GFN1-xTB (tight binding) run on In5PAs3Sb [#44] finished: cell volume V = 579.7 Å³, number of atoms in the cell = 20, volume per atom = 28.98 Å³
r2SCAN run on AgLa [#62] finished: unit cell volume = 229.4 Å³, number of atoms in the cell = 8, volume per atom = 28.67 Å³
r2SCAN run on MgY3C [#221] finished: conventional cell volume = 124.2 Å³, number of formula units Z = 1
vdW-DF3-opt1 run on Li7O2I3 [#139] finished: cell volume V (24 atoms) = 390.7 Å³
r2SCAN+SOC run on Mg2Li2Sr3P4 [#164] finished: cell volume V = 249.3 Å³, number of atoms in the cell = 11
r2SCAN+rVV10 run on SmOBr [#129] finished: unit cell volume (Z = 2) = 122.8 Å³
r2SCAN run on NbCrMnGa [F-43m] finished: unit-cell volume (Z = 4) = 220.8 Å³
optPBE-vdW run on AuBaSi [#187] finished: cell volume = 83.27 Å³, number of formula units Z = 1
OFR2 run on AgBiP2S6 [P-1] finished: unit cell volume (20 atoms) = 442.4 Å³, volume per atom = 22.12 Å³
PBE run on Nb3Ta3Si4 [#38] finished: volume of the conventional unit cell = 319.2 Å³, number of formula units Z = 2
PBEsol run on D022 Al3Ta finished: cell volume V = 124.8 Å³, number of atoms in the cell = 8
r2SCAN run on MnNiS2 [#164] finished: unit cell volume (4 atoms) = 65.04 Å³
r2SCAN+rVV10 run on BaAuSn3 [I4mm] finished: volume of the conventional unit cell = 280.9 Å³, number of formula units Z = 2
r2SCAN0 run on monoclinic Sm2O3 finished: unit-cell volume = 444.0 Å³, number of formula units Z = 6
HSE06 run on SnZnCdSe4 [#82] finished: cell volume V (Z = 2) = 388.8 Å³, volume per atom = 27.77 Å³
HSE06 run on FeCa2BaO5 [#71] finished: unit cell volume (18 atoms) = 241.6 Å³, volume per atom = 13.42 Å³